DFT results

According to r²SCAN shifted to the HSE06 gap, Cs2C2 (P-62m) has a long-wavelength refractive index of 1.74, an electronic contribution to the dielectric constant of 3.03, a refractive index n (λ = 589 nm) of 1.78, a static electronic birefringence of 0.119, a Δn at 589 nm of 0.134 and a reciprocal dispersive power of 25.
According to r²SCAN shifted to the HSE06 gap, NaAlMo2O8 (C2/c) has a long-wavelength refractive index of 1.91, an electronic contribution to the dielectric constant of 3.64, a refractive index n (λ = 589 nm) of 1.95, a static electronic birefringence of 0.038, a Δn at 589 nm of 0.040 and a reciprocal dispersive power of 30.
According to r²SCAN+rVV10 shifted to the HSE06 gap, TlAlBr4 (P2/c) has a long-wavelength refractive index of 1.89, an electronic contribution to the dielectric constant of 3.56, a refractive index n (λ = 589 nm) of 1.93, a static electronic birefringence of 0.033, a Δn at 589 nm of 0.037 and a reciprocal dispersive power of 27.
At the r²SCAN+rVV10 shifted to the HSE06 gap level, CsNaNbBr6 (P-31c) shows a long-wavelength refractive index of 1.82, an electronic contribution to the dielectric constant of 3.32, a refractive index n (λ = 589 nm) of 1.82, a static electronic birefringence of 0.056, a Δn at 589 nm of 0.086 and a photon energy at which the direct absorption coefficient reaches 1 μm⁻¹ of 1.60 eV.
At the r²SCAN shifted to the HSE06 gap + SOC level, PbBiO2I (Cmcm) shows a long-wavelength refractive index of 2.52, an electronic contribution to the dielectric constant of 6.35, a refractive index n (λ = 589 nm) of 2.71, a static electronic birefringence of 0.154, a Δn at 589 nm of 0.202 and a photon energy at which the direct absorption coefficient reaches 1 μm⁻¹ of 2.82 eV.
At the r²SCAN+U shifted to the HSE06 gap level, Li2VCl4 (Cmmm) shows a long-wavelength refractive index of 1.75, an electronic contribution to the dielectric constant of 3.06, a refractive index n (λ = 589 nm) of 1.77, a static electronic birefringence of 0.028, a Δn at 589 nm of 0.032 and a reciprocal dispersive power of 48.
At the r²SCAN+rVV10 shifted to the HSE06 gap level, Sr2CaCl6 (P4_2/mnm) shows a long-wavelength refractive index of 1.62, an electronic contribution to the dielectric constant of 2.63, a refractive index n (λ = 589 nm) of 1.64, a static electronic birefringence of 0.024, a Δn at 589 nm of 0.025 and a reciprocal dispersive power of 47.
At the r²SCAN+rVV10 shifted to the HSE06 gap level, CsLa2CuSe4 (Cmcm) shows a long-wavelength refractive index of 2.46, an electronic contribution to the dielectric constant of 6.05, a refractive index n (λ = 589 nm) of 2.66, a static electronic birefringence of 0.122, a Δn at 589 nm of 0.199 and a photon energy at which the direct absorption coefficient reaches 1 μm⁻¹ of 2.93 eV.
According to r²SCAN+rVV10 shifted to the HSE06 gap, Sr2OBrCl (C2/m) has a long-wavelength refractive index of 1.75, an electronic contribution to the dielectric constant of 3.06, a refractive index n (λ = 589 nm) of 1.78, a static electronic birefringence of 0.037, a Δn at 589 nm of 0.040 and a reciprocal dispersive power of 39.
As measured, PbTiO3 (P4mm) has an electronic permittivity of 6.25. As measured, PbTiO3 (tetragonal, P4mm) has a refractive index of 2.75 (at 589 nm). According to r²SCAN+rVV10 shifted to the HSE06 gap, PbTiO3 (C2/m) has a long-wavelength refractive index of 2.42, an electronic contribution to the dielectric constant of 5.86, a refractive index n (λ = 589 nm) of 2.54, a static electronic birefringence of 0.207, a Δn at 589 nm of 0.261 and a reciprocal dispersive power of 16.
At the r²SCAN shifted to the HSE06 gap level, K2(N3)Br (P4/mbm) shows a long-wavelength refractive index of 1.71, an electronic contribution to the dielectric constant of 2.93, a refractive index n (λ = 589 nm) of 1.74, a static electronic birefringence of 0.227, a Δn at 589 nm of 0.252 and a reciprocal dispersive power of 30.
At the r²SCAN shifted to the HSE06 gap level, Rb5Zr4F21 (P2_1) shows a long-wavelength refractive index of 1.48, an electronic contribution to the dielectric constant of 2.19, a refractive index n (λ = 589 nm) of 1.49, a static electronic birefringence of 0.012, a Δn at 589 nm of 0.012 and a reciprocal dispersive power of 86.
At the r²SCAN+rVV10 shifted to the HSE06 gap level, Ba2MgAs2 (Ibam) shows a long-wavelength refractive index of 2.84, an electronic contribution to the dielectric constant of 8.06, a refractive index n (λ = 589 nm) of 3.39, a static electronic birefringence of 0.134, a Δn at 589 nm of 0.280 and a photon energy at which the direct absorption coefficient reaches 1 μm⁻¹ of 1.31 eV.
At the r²SCAN shifted to the HSE06 gap level, CeAg2TeO6 (R-3) shows a long-wavelength refractive index of 2.21, an electronic contribution to the dielectric constant of 4.88, a refractive index n (λ = 589 nm) of 2.34, a static electronic birefringence of 0.070, a Δn at 589 nm of 0.101 and a reciprocal dispersive power of 8.8.
At the r²SCAN+U shifted to the HSE06 gap level, Mn3Fe2W(PO4)6 (P1) shows a long-wavelength refractive index of 1.96, an electronic contribution to the dielectric constant of 3.83, a refractive index n (λ = 589 nm) of 1.76, a static electronic birefringence of 0.180, a Δn at 589 nm of 0.430 and a photon energy at which the direct absorption coefficient reaches 1 μm⁻¹ of 1.63 eV.
According to r²SCAN shifted to the HSE06 gap, Li2LaNpO2Se2 (P4mm) has a long-wavelength refractive index of 2.28, an electronic contribution to the dielectric constant of 5.22, a refractive index n (λ = 589 nm) of 2.42, a static electronic birefringence of 0.035, a Δn at 589 nm of 0.002 and a photon energy at which the direct absorption coefficient reaches 1 μm⁻¹ of 2.51 eV.
At the r²SCAN+rVV10 shifted to the HSE06 gap level, Rb2AcScS4 (P2/m) shows a long-wavelength refractive index of 2.17, an electronic contribution to the dielectric constant of 4.70, a refractive index n (λ = 589 nm) of 2.29, a static electronic birefringence of 0.116, a Δn at 589 nm of 0.157 and a reciprocal dispersive power of 12.
According to r²SCAN+rVV10 shifted to the HSE06 gap, BaIn2As2 (P2/m) has a long-wavelength refractive index of 3.44, an electronic contribution to the dielectric constant of 11.9, a refractive index n (λ = 589 nm) of 4.28, a static electronic birefringence of 0.139, a Δn at 589 nm of 0.282 and a photon energy at which the direct absorption coefficient reaches 1 μm⁻¹ of 1.04 eV.
According to r²SCAN shifted to the HSE06 gap, SrLaCuS3 (Pnma) has a long-wavelength refractive index of 2.52, an electronic contribution to the dielectric constant of 6.33, a refractive index n (λ = 589 nm) of 2.76, a static electronic birefringence of 0.019, a Δn at 589 nm of 0.083 and a photon energy at which the direct absorption coefficient reaches 1 μm⁻¹ of 2.23 eV.
According to r²SCAN+rVV10 shifted to the HSE06 gap, TlGeBrF2 (P21/m) has a long-wavelength refractive index of 2.00, an electronic contribution to the dielectric constant of 3.99, a refractive index n (λ = 589 nm) of 2.08, a static electronic birefringence of 0.279, a Δn at 589 nm of 0.350 and a reciprocal dispersive power of 17.
At the r²SCAN+rVV10 shifted to the HSE06 gap level, C16H23N3O6 (P1) shows a long-wavelength refractive index of 1.74, an electronic contribution to the dielectric constant of 3.02, a refractive index n (λ = 589 nm) of 1.80, a static electronic birefringence of 0.371, a Δn at 589 nm of 0.478 and a reciprocal dispersive power of 14.
At the r²SCAN+rVV10 shifted to the HSE06 gap level, Cs2PdRh2S4 (Fmmm) shows a long-wavelength refractive index of 2.83, an electronic contribution to the dielectric constant of 8.03, a refractive index n (λ = 589 nm) of 2.82, a static electronic birefringence of 0.849, a Δn at 589 nm of 0.360 and a photon energy at which the direct absorption coefficient reaches 1 μm⁻¹ of 1.29 eV.
At the r²SCAN+rVV10 shifted to the HSE06 gap level, Ge2BrCl3 (C2/m) shows a long-wavelength refractive index of 2.10, an electronic contribution to the dielectric constant of 4.43, a refractive index n (λ = 589 nm) of 2.19, a static electronic birefringence of 0.198, a Δn at 589 nm of 0.237 and a reciprocal dispersive power of 17.
At the r²SCAN+rVV10 shifted to the HSE06 gap level, Cs3BP2 (C2/c) shows a long-wavelength refractive index of 2.19, an electronic contribution to the dielectric constant of 4.78, a refractive index n (λ = 589 nm) of 2.44, a static electronic birefringence of 0.500, a Δn at 589 nm of 0.836 and a photon energy at which the direct absorption coefficient reaches 1 μm⁻¹ of 2.56 eV.